Simulation summary

Calculations on a disordered solid solution of Co2MnGe0.75Sn0.25 (Fm-3m) with r2SCAN yield a site-averaged size of the atomic-sphere spin moment on cobalt of 1.04 Bohr magnetons, a site-averaged size of the atomic-sphere spin moment on manganese of 3.21 Bohr magnetons and a site-averaged size of the atomic-sphere spin moment on tin of 0.05 Bohr magnetons. With r2SCAN, we obtain for a disordered solid solution of Ta2.875Ru0.125N5 (Cmcm) a site-averaged size of the atomic-sphere spin moment on ruthenium of 1.39 Bohr magnetons.